Calculations on electrons in SrCu2GeS4 (space group P3221) with r2SCAN+SOC yield a thermopower S with 1e+18 carriers/cm³ at 600 K of -604 μV K⁻¹, a thermopower S with 1e+19 carriers/cm³ at 600 K of -407 μV K⁻¹, a thermopower S with 1e+20 carriers/cm³ at 600 K of -216 μV K⁻¹ and a thermopower S with 1e+21 carriers/cm³ at 600 K of -67 μV K⁻¹.
With r2SCAN with HSE06 band edges, we obtain for Tm_{Bi} in orthorhombic SrBiO₂Br (space group Cmcm) (at the defect's most favorable μ limit) a ΔHf (EF = E_VBM + Eg/2) of 0.94 eV.
With DFT-r2SCAN, we obtain for tetragonal Ba₂Zn₄Al₃Sn (space group P4̄m2) an electric field gradient Vzz at Ba of 3.45 ×10²¹ V/m², a Ba-site field-gradient asymmetry parameter of 0.76, a Ba NQCC (absolute value) of 19.7 MHz, a frequency of the uppermost Ba NQR line of 10.7 MHz, an electric field gradient Vzz at Sn of -14.1 ×10²¹ V/m² and a Sn-site field-gradient asymmetry parameter of 0.00.
With DFT (LDA), we obtain for orthorhombic Hf₂BAs (space group Cmcm) (remark: doubtful: it includes the strain energy of another functional's geometry) a formation energy per atom of -0.82 eV atom⁻¹.
Calculations on orthorhombic Ce₂Rh₃Sn₅ (space group Cmc2₁) with DFT-r2SCAN yield an average volume per atom of 21.8 A^3/atom.
With DFT-r2SCAN, we obtain for La2In (space group Pnma) a net magnetic moment μ of 0.29 Bohr magnetons per atom.
With DFT-r2SCAN, we obtain for the tetragonal Ba₂PdGa₁₀ (101) surface (space group I4/mmm) (Ga termination above Ga, Ga, Ga and Ba) a surface energy γ of 0.85 J m⁻².
Calculations on trigonal Co₃Pd₅Ni₂ (space group P3m1) with DFT-r2SCAN yield a D(E) averaged from about 0.4 eV below to about 0.4 eV above EF of 1.068 states/eV per atom, an electron spin polarization in an energy window around EF of -63.64 %, a shear modulus (VRH average) of 62.42 GPa, an aggregate Young's modulus Y (VRH) of 169.1 GPa, a C11 of 292.0 GPa and a C12 of 164.0 GPa.
Calculations on cubic TmSb (space group Fm3̄m) with DFT-HSE06 yield a ni(300 K) of 4.3e+20 cm^-3, a ni(600 K) of 4.4e+20 cm^-3 and a ni(900 K) of 4.6e+20 cm^-3.
Calculations on triclinic C₂₁H₂₄O₈S₂ (space group P1) with r2SCAN+rVV10 yield a mean Bader effective charge QB of C of 0.12 e, a mean Bader effective charge QB of H of 0.06 e, a mean Bader effective charge QB of O of -1.23 e and a mean Bader effective charge QB of S of 2.94 e.
Calculations on triclinic CoTcO₄Cl (space group P1̄) with DFT-HSE06 yield a calculated bandgap of 2.45 eV.
With DFT-r2SCAN, we obtain for the 121Sb Mössbauer effect in monoclinic Hf₃Pd₄Sb₄ (space group Pm) a site-averaged isomer shift δIS (rel. to InSb) of 1.86 mm/s.
With DFT-r2SCAN, we obtain for tetragonal Ca₂AuAl₇ (space group P4mm) a K0 of 71 GPa.
With r2SCAN+rVV10 with HSE06 band edges, we obtain for F_{Se} in tetragonal Cd₄Te₂SeS (space group I4̄2m) (at the defect's most favorable μ limit) an E_f(q = +1, EF = E_VBM) of 0.18 eV and an E_f(q = -1, EF = E_VBM) of 2.66 eV.
Calculations on cubic Ag₃AsS₄ (space group P4̄3m) with DFT-r2SCAN yield a crystallographic density Dx of 4.80 g/cm³, an E_compound − E_competing phases of 43 meV/atom, an atomization energy per atom of 3.02 eV atom⁻¹ and a density of states at the Fermi level of 0.07 per eV per atom.
With r2SCAN+rVV10, we obtain for NaClO4·2H2O (space group P-1) an average on-site harmonic force constant for sodium of 64 N/m, an average on-site harmonic force constant for hydrogen of 287 N/m, an average on-site harmonic force constant for chlorine of 1324 N/m and an average on-site harmonic force constant for oxygen of 427 N/m.